Simulation summary

## Ti4NiSi4 (Pnma)
r2SCAN results
closest Ni–Si contact distance: 2.28 Å
Si–Si nearest-neighbor distance: 2.40 Å
closest Ti–Si contact distance: 2.50 Å
Ti–Ti nearest-neighbor distance: 2.50 Å

## orthorhombic BaCu₂S₄Zr (I222)
r2SCAN results
C44: 3.5 GPa
C55: 7.6 GPa
C66: 22.9 GPa

## monoclinic Rh₂Sc₃Si₄ (C2/m)
r2SCAN results
interband contribution to ε_2 at 3 eV: 12
interband contribution to ε_2 at 5 eV: 9.3

## CoNi (C2/m)
r2SCAN results
Co–Co nearest-neighbor distance: 2.44 Å
Ni–Ni nearest-neighbor distance: 2.44 Å

## orthorhombic Ag₂GeS₄Sn (Pmn2₁), F_S, 4b (0.2 0.19 0.59), allowed μ_i giving the lowest defect E_form
r2SCAN with HSE06 band edges results
remark: further charges may be stable
formation energy at the VBM for charge state +1: -0.17 eV
formation energy at the VBM for charge state -1: 2.38 eV

## Na6SrBr8 (Fm-3m)
r2SCAN+rVV10 results
closest Na–Br contact distance: 2.97 Å
closest Sr–Br contact distance: 3.00 Å

## Ba2TiO3(TeO3) (R3)
HSE06 results
computed band gap: 3.58 eV

## B-tantalum(V) oxide (C2/c), B_O, 8f (0.11, 0.45, 0.97)
DD-RSH-CAM results
remark: further charges may be stable
(3+/2+) charge transition level above the VBM: 4.73 eV
(3+/2+) charge transition level below the CBM: 0.97 eV
(2+/2-) charge transition level above the VBM: 4.86 eV
(2+/2-) charge transition level below the CBM: 0.85 eV

## (112̄0) rhombohedral CoCuPt₂ surface (R3m), 5.3-Å-thick slab
r2SCAN results
magnetic moment per atom: 0.65 μB per atom

## KSb2(PO4)(SO4)2 (P-1)
r2SCAN results
atomic volume: 14.3 Å³ per atom

## orthorhombic O₆ReTi₂ (Pbcn)
r2SCAN results
density ρ: 6.67 g cm⁻³
energy above the lowest-energy combination of other phases: 71 meV per atom
energy of cohesion: 6.47 eV per atom

## o-lutetium manganite
r2SCAN+U results
magnetic moment per atom: 0.80 μB per atom

## orthorhombic AlCu₆Ti₃ (Amm2), Co_Cu (site 6 of 6), 16.7% Co-doped
PBEsol results
a-axis length: 4.305 Å
b-axis lattice constant: 4.256 Å
cell parameter along the c axis: 14.04 Å
average nearest-neighbor distance at the 14-coordinate dopant site: 2.748 Å
lattice volume change on a per-atom basis: -2.109 %

## NiCuSb2 (P-3m1), (10-10) surface
RPBE results
RPBE-calculated nitrogen adsorption energy ΔE_N*: 1.95 eV

## monoclinic Cl₃H₃S₃TiZr₂ (Cm)
MACE-MPA-0+D3(BJ) (machine-learned potential) results
min. optical phonon freq. at Γ (imag. as negative): 121.0 cm-1

## NaTl2TiBr6 (P-1)
r2SCAN+U+rVV10 results
Ti-site μ_spin magnitude (incl. SOC): 0.88 Bohr magnetons
total spin moment (SOC included): 1.00 μB per formula unit

## (011̄2) rhombohedral B₂CrGaO₆ surface (R3̄), outermost layer half a layer of O, subsurface half a layer of B₂O₂, half a layer of O and GaCr
r2SCAN+U results
O surface-atom displacement along the outward normal, referenced to the slab center: -1.82 Å

## Ba2Cd2Au4LiZn (C222)
HISS results
remark: doubtful
D(E) averaged from about 0.2 eV below to about 0.2 eV above E_F: 0.364 states/eV per atom

## tetragonal ClNdTe (P4/nmm)
r2SCAN and r2SCAN+rVV10 results
optical permittivity ε_opt: 8.20
ionic dielectric constant ε_ion: 8.17
real part of the refractive index: 2.86
birefringence Δn: 0.301
reflectance R (hν < E_g): 0.233
α_el: 13.7 Å³ per formula unit

## WMo2Te4Se2 (P3m1)
r2SCAN+rVV10 results
band-gap shift per unit pressure: 37.9 meV/GPa
computed band gap volume deformation potential: -1.20 eV
computed V(∂E_g^dir/∂V): -1.20 eV
hydrostatic bulk modulus: 31.6 GPa

## PtS2 (Fd-3m)
r2SCAN results
bulk modulus K: 60 GPa

## Cs4KCr3Cl12 (I4/mmm)
r2SCAN+U+rVV10 results
ΔE_hull: 8 meV per atom
density ρ: 3.48 g cm⁻³

## Rb3IrH6 (Fm-3m)
r2SCAN results
atomic volume: 16.4 Å³ per atom

## hexagonal BHS (P6₃mc)
HSE06+D3 results
magnetic moment per atom: 0.00 μB per atom